Computed values

With r²SCAN+rVV10, we obtain for triclinic C7H9Cl4Hg2NO [#2] a calculated least direct gap of 3.32 eV and a calculated band gap with spin-orbit coupling of 3.26 eV.
With linear response in r²SCAN, we obtain for orthorhombic NbPS [#71] an electron-phonon coupling λ in r2SCAN of 0.62.
Calculations on tetragonal Ba2SrGeO [#123] with r²SCAN+rVV10 yield an electrons per atom (filled shells, O 2p) of 5.3 and a band centre from the Fermi level (filled shells, O 2p) of -4.31 eV.
With DFT-r2SCAN, we obtain for BaCaGa3 [Cmcm] a bulk modulus of 41 GPa.
Calculations on tetragonal CdBeSe2 [#122] with DFT-r2SCAN yield a mean phonon frequency (Cd) of 102 cm-1, a mean phonon frequency (Be) of 439 cm-1 and a mean phonon frequency (Se) of 158 cm-1.
With r²SCAN+rVV10, we obtain for trigonal NaCaNpBr6 [#163] an effective density of valence states at 300 K of 1.1e+21 per cm³, a distance to the next valence band of its spin of 0.00 eV and a distance to the valence top of the other spin of 1.81 eV.
With r²SCAN+rVV10, we obtain for the 121Sb Mössbauer spectrum of orthorhombic Rb2SnSb [#57] an isomer shift against InSb (Sb) of 0.20 mm/s, a quadrupole coupling (Sb) of 13.05 mm/s, a field gradient Vzz (Sb) of -29.8 ×10²¹ V/m² and a field gradient's asymmetry (Sb) of 0.26.
Calculations on tetragonal NiRhGa2 [#123] with DFT-r2SCAN yield a unscreened plasma energy of free electrons of 5.19 eV, a least unscreened plasma energy over polarisations of 4.65 eV, a lowest plasmon of 18.91 eV, a plasmonic quality −ε1/ε2 at 633 nm of 0.08, a sunlight absorbed by an opaque piece of 42 % and a daylight through a 10 nm film of 36 %.
Calculations on orthorhombic Ce2NHCl2 [#72] with DFT-r2SCAN yield a cohesive energy of 4.98 eV/atom and a density of 5.25 g/cm³.
Calculations on orthorhombic TlTiVO5 [#19] with r²SCAN+U yield a shear modulus of 29 GPa and a Young's modulus of 77 GPa.
With r²SCAN+rVV10, we obtain for neutral lead on the tellurium site (Pb_{Te}) (next to 3 K, 1 Pb and 2 Zr) in monoclinic K2PbZrTe4 [#10] (32-atom cell, from the pure elements) a formation energy of 2.9 eV.
With r²SCAN+rVV10, we obtain for CuAs2Se [P3m1] a mean Bader basin volume (Cu) of 14.1 Å³, a mean Bader basin volume (As) of 22.3 Å³ and a mean Bader basin volume (Se) of 24.9 Å³.
With DFT-r2SCAN, we obtain for tetragonal RhPt6Al [#123] a site moments (Rh) of 1.00 μB.
With DFT-HSE06, we obtain for monoclinic Be2Si2P3As [#5] a calculated smallest direct gap of 1.816 eV.
With DFT-r2SCAN, we obtain for a neutral missing sulfur atom (v_{S}) in rhombohedral Sc2InS [#166] (S-rich) a unrelaxed formation energy of 5.06 eV and a change of net moment of 0.0 μB.
With DFT-r2SCAN, we obtain for Mg5Au6Zn [Immm] a mean Bader charge (Mg) of 1.62 e, a mean Bader charge (Au) of -1.44 e and a mean Bader charge (Zn) of 0.53 e.
With DFT-PBEsol, we obtain for tetragonal Fe3Pt4Ni [#139] a density of 15.73 g/cm³, a mean distance to the nearest neighbour of 2.637 Å, a lattice constant a of 3.804 Å, a lattice constant c of 14.69 Å and a mean distance from Pt to its 12 nearest neighbours of 2.659 Å.
With DFT-r2SCAN, we obtain for hexagonal CmCl3 [#176] a formation energy of -2.6 eV per atom.
Calculations on hexagonal HfZn2 [#194] with DFT-r2SCAN yield an interband ε2 (3 eV) of 13 and an interband ε2 (5 eV) of 13.
Calculations on TmRu2 [P63/mmc] with DFT-r2SCAN yield a net moment without 4f moments of 0.15 μB per formula unit, a magnetisation without 4f moments of 0.034 T and a spin polarisation at Fermi level percent without 4f moments of -10.
Calculations on Y on Ge's site next to a vacancy of O in alpha-quartz GeO2 [P3121] with DFT-HSE06 (remark: the host may rearrange around Y_Ge–v_O(-1); Y_Ge can rearrange into a lower defect) yield a binding energy (positive if they attract) (Y_Ge(-1) + v_O(0) → Y_Ge–v_O(-1)) of 0.35 eV.
With vdW-DF3-opt2, we obtain for rhombohedral elemental antimony (+1% biaxial strain in the (11-20) plane) a lowest optical phonon at the zone centre (negative if imaginary) of 101.6 cm⁻¹.
Calculations on SrCa3Si2 [Pmc21] with DFT-r2SCAN yield a highest phonon frequency of 294 cm-1, a highest longitudinal phonon frequency at gamma of 294 cm-1, a mean phonon frequency of 161 cm-1, a Debye temperature of the mean phonon frequency of 309 K, a widest phonon gap of 0 cm-1 and a zero point energy of 30.0 meV/atom.
With r²SCAN+U, we obtain for Ce2W3O12 [C2/c] an elastic constant (C44) of 28.7 GPa, an elastic constant (C55) of 21.9 GPa, an elastic constant (C66) of 40.7 GPa, an elastic constant (C15) of -1.8 GPa, an elastic constant (C25) of -6.5 GPa and an elastic constant (C35) of 8.9 GPa.